Calculated properties

Calculations on tetragonal Al1 Ba2 Nb1 O6 [P4/mmm] with DFT-PBEsol yield a unit-cell volume (Z = 1) of 126.8 Å³.
Calculations on rhombohedral Co1 Ir1 Ni2 Sc4 [R$\bar{3}$m] with DFT-PBEsol yield a unit-cell volume (hexagonal axes) of 368.0 Å³, a number of atoms in the cell of 24 and a volume per atom of 15.33 Å³.
Calculations on tetragonal Ni1 Ru2 U1 [P4/mmm] with DFT-r2SCAN yield a unit-cell volume of 59.64 Å³ and a number of atoms in the cell of 4.
With DFT-r2SCAN, we obtain for Ba2PdZn4Ga3 [P-4m2] a unit-cell volume of 217.0 Å³ and a number of formula units Z of 1.
Calculations on tetragonal Ag1 B2 Na1 Te4 [I422] with DFT-PBEsol yield a unit-cell volume (Z = 2) of 358.3 Å³.
With DFT-r2SCAN, we obtain for orthorhombic Hf1 Nb3 O8 [Cmmm] a unit-cell volume of 289.3 Å³ and a number of atoms in the cell of 24.
With DFT-PBEsol, we obtain for rhombohedral Ga1 In1 O3 [R32] a unit-cell volume (hexagonal axes, Z = 6) of 335.5 Å³.
With r2SCAN+U, we obtain for orthorhombic H1 Ni1 O3 Sm1 [Pmc2$_1$] a unit-cell volume (24 atoms) of 241.2 Å³.
With HISS, we obtain for ZrCrP [Pnma] a unit-cell volume of 188.8 Å³ and a number of atoms in the cell of 12.
With PET-OMat-S (machine-learned potential), we obtain for tetragonal Cu1 La1 Ni1 Si2 [P4/nmm] a unit-cell volume (Z = 2) of 166.1 Å³.
With DFT-PBEsol, we obtain for tetragonal In1 Ta8 [I4/mmm] a unit-cell volume of 325.0 Å³ and a number of atoms in the cell of 18.
With DFT-r2SCAN, we obtain for Cd6SSeTe4 [P-3m1] a unit-cell volume (Z = 1) of 311.8 Å³.
With DFT-r2SCAN, we obtain for cubic As1 Co1 Li1 [F$\bar{4}$3m] a unit-cell volume (Z = 4) of 187.4 Å³.
With DFT-r2SCAN, we obtain for cubic Cu4 In1 Mg1 [F$\bar{4}$3m] a unit-cell volume of 341.0 Å³ and a number of formula units Z of 4.
With DFT-r2SCAN, we obtain for K2MgF4 [I4/mmm] a unit-cell volume (14 atoms) of 204.5 Å³.
With MEAM (force field), we obtain for rhombohedral Al4 Co1 [R$\bar{3}$m] a unit-cell volume (hexagonal axes) of 225.3 Å³ and a number of atoms in the cell of 15.
Calculations on monoclinic Cd1 P1 S4 Tl1 [P2$_1$/m] with r2SCAN+rVV10 yield a unit-cell volume of 327.0 Å³ and a number of formula units Z of 2.
With DFT-r2SCAN, we obtain for trigonal C3 N3 Sn2 Zr8 [P$\bar{3}$m1] a unit-cell volume (16 atoms) of 241.3 Å³.
Calculations on rocksalt CaSe [Fm$\bar{3}$m] with vdW-DF-cx yield a unit-cell volume (8 atoms) of 203.8 Å³ and a volume per atom of 25.47 Å³.
Calculations on rhombohedral S1 Te3 Zn4 [R3m] with DFT-r2SCAN yield a unit-cell volume (hexagonal axes) of 630.2 Å³ and a number of formula units Z of 3.
With r2SCAN+rVV10, we obtain for hexagonal Mo1 Te6 V2 [P$\bar{6}$m2] a unit-cell volume (9 atoms) of 242.0 Å³.
Calculations on bcc Fe [Im-3m] with DFT-PBE yield a unit-cell volume (2 atoms) of 22.73 Å³.
With r2SCAN+rVV10, we obtain for Tl2AgAuTe2 [P-6m2] a unit-cell volume of 175.1 Å³ and a number of atoms in the cell of 6.
With PET-OMAD-S (machine-learned potential), we obtain for orthorhombic Li1 N3 Ti2 [Cmcm] a unit-cell volume of 263.0 Å³, a number of atoms in the cell of 24 and a volume per atom of 10.96 Å³.